First-principles data

compound; space group; case; theory; remark; result
Bi3FeO7(100) slab; P21, monoclinic; 2 Bi termination above O; r2SCAN+U; -; moment within spheres of topmost atoms (Fe) 3.80 μB
Gd2Mo2C3(31-1) slab; C2/m, monoclinic; Mo termination above Gd2C3; r2SCAN; -; moment within spheres of topmost atoms (Gd) 7.00 μB
Gd2TiO5(101) slab; Pnma, orthorhombic; O termination above Ti; r2SCAN; -; moment within spheres of topmost atoms (Gd) 6.80 μB
MnNi4Ga3(10-11) slab; R-3m, rhombohedral; a half layer of Ga termination above Ni, Ga, Ni and Mn; r2SCAN; -; "moment within spheres of topmost atoms (Ni) 0.52 μB; moment within spheres of topmost atoms (Mn) 3.67 μB"
YMoO4; C2/c; (010) surface, ending in 2 O over Y; r2SCAN+U; -; moment within spheres of topmost atoms (Mo) 0.45 μB
CoSn(BO3)2; R-3; (01-12) surface, ending in half a plane of O over half a plane of B2O2, half a plane of O and CoSn; r2SCAN+U; -; moment within spheres of topmost atoms (Co) 2.61 μB
Ti2Co3Ga(11-20) slab; P-3m1, trigonal; Ti2Co3Ga termination above Ti2Co3Ga; r2SCAN; -; "moment within spheres of topmost atoms (Co) 1.20 μB; moment within spheres of topmost atoms (Ti) 0.57 μB"
Gd2W4O15(001) slab; P21/c, monoclinic; O termination above Gd and O; r2SCAN; -; moment within spheres of topmost atoms (Gd) 6.76 μB
NiSc7Br12(11-20) slab; R-3, rhombohedral; Br termination above Br, Br and Sc; r2SCAN+rVV10; -; moment within spheres of topmost atoms (Sc) 0.01 μB
VPt3; Pm-3m; (100) surface, ending in half a plane of Pt over VPt; r2SCAN; -; moment within spheres of topmost atoms (V) 1.15 μB
InMoO4(010) slab; Cmmm, orthorhombic; O termination above InMoO2; r2SCAN+U; -; moment within spheres of topmost atoms (Mo) 0.52 μB
Ca3CrN3; Cmcm; (010) surface, ending in Ca over Ca2N3; r2SCAN; The ionisation energy lies outside the usual range, so it may be wrong; moment within spheres of topmost atoms (Cr) 0.73 μB